Calculated properties

K2MgSiTe4 (space group I-4) was studied in PBEsol, where its frequency of the lowest Γ-point optical mode (negative values denote imaginary frequencies) equals 28.98 cm⁻¹, its ε_∞ (isotropic average) equals 5.859 and its long-wavelength refractive index n_∞ averaged over polarisation directions equals 2.421.
Within MACE-MPA-0 (machine-learned potential), MnAu2Ga intermetallic (space group Fm-3m) is found to have a frequency of the lowest Γ-point optical mode (negative values denote imaginary frequencies) of 76.04 cm⁻¹.
Within PBEsol, tetragonal ZrO2 (-2% biaxial strain in the (100) plane) is found to have a frequency of the lowest Γ-point optical mode (negative values denote imaginary frequencies) of 109.9 cm⁻¹, a mean κ_lat (T = 300 K) of 7.149 W/(m K), a 300 K lattice thermal conductivity (LTC) transverse to the c axis of 8.007 W/(m K), a lattice thermal conductivity in the c direction at 300 K of 5.434 W/(m K) and a Tr(κ_L)/3 at 300 K with zero isotopic mass variance of 7.181 W/(m K). In the lab, unstrained ZrO2 (tetragonal (Y-TZP), P42/nmc) shows a thermal conductivity of 3 W/(m K) (ceramic, yttria-stabilised). In the lab, unstrained ZrO2 (tetragonal, P42/nmc) shows a thermal conductivity of 3 W/(m K) (ceramic, yttria-stabilised (Y-TZP)).
the lanthanum scandium rhodium silicide LaScRhSi2 (space group I-4m2) was studied in PBEsol, where its frequency of the lowest Γ-point optical mode (negative values denote imaginary frequencies) equals 125.3 cm⁻¹, its phonon-limited in-plane resistivity ρ_ab at 300 K equals 52.63 μΩ-cm, its ρ_ph(300 K) along c equals 86.03 μΩ-cm, its electron-phonon coupling strength λ equals 0.428 and its mean free path of electrons at 300 K equals 4.346 nm.
Within r²SCAN, hexagonal WSi2 (space group P6222) (+0.8% uniaxial strain along [11-20]) is found to have a frequency of the lowest Γ-point optical mode (negative values denote imaginary frequencies) of 159.8 cm⁻¹.
MnP-type PtSi (+2.25% shear strain between [010] and [100]) was studied in r²SCAN, where its frequency of the lowest Γ-point optical mode (negative values denote imaginary frequencies) equals -27.97 cm⁻¹.
WPdNi4 (space group F-43m) was studied in SevenNet-0 (machine-learned potential), where its frequency of the lowest Γ-point optical mode (negative values denote imaginary frequencies) equals -39.48 cm⁻¹.
Within PBEsol, Zr2MnFeRu4 intermetallic (space group I4/mmm) is found to have a frequency of the lowest Γ-point optical mode (negative values denote imaginary frequencies) of 100.6 cm⁻¹.
the lanthanum rhodium germanide LaRhGe3 (space group I4mm) (on the lattice of LaCoGe3) was studied in PBEsol, where its frequency of the lowest Γ-point optical mode (negative values denote imaginary frequencies) equals 111.6 cm⁻¹.
the strontium platinum oxide SrPtO3 (space group Cmcm) was studied in GAM, where its frequency of the lowest Γ-point optical mode (negative values denote imaginary frequencies) equals 98.09 cm⁻¹.
HfAl5 intermetallic (space group Cmmm) (+1% uniaxial strain along [001]) was studied in PET-OMat-S (machine-learned potential), where its frequency of the lowest Γ-point optical mode (negative values denote imaginary frequencies) equals 154.0 cm⁻¹.
AgAuBr2Cl2 (space group P-1) (-4.5% biaxial strain in the (001) plane, other dimensions held) was studied in PET-MAD-S 1.6+D3(BJ) (machine-learned potential), where its frequency of the lowest Γ-point optical mode (negative values denote imaginary frequencies) equals 30.12 cm⁻¹.
Within rev-vdW-DF2, ZnCo2Ga intermetallic (space group Fm-3m) is found to have a frequency of the lowest Γ-point optical mode (negative values denote imaginary frequencies) of 224.0 cm⁻¹.
Within r²SCAN, ordered Rb0.5K1.5S (space group P-4m2) (on the lattice of CsK3S2) is found to have a frequency of the lowest Γ-point optical mode (negative values denote imaginary frequencies) of 59.46 cm⁻¹.
Within PET-MAD-S 1.6+D3(BJ) (machine-learned potential), CdZnGeSe4 (space group I-4) is found to have a frequency of the lowest Γ-point optical mode (negative values denote imaginary frequencies) of 64.25 cm⁻¹.
ordered Sn0.7Si0.3 (space group R3m) was studied in r²SCAN, where its frequency of the lowest Γ-point optical mode (negative values denote imaginary frequencies) equals 30.94 cm⁻¹.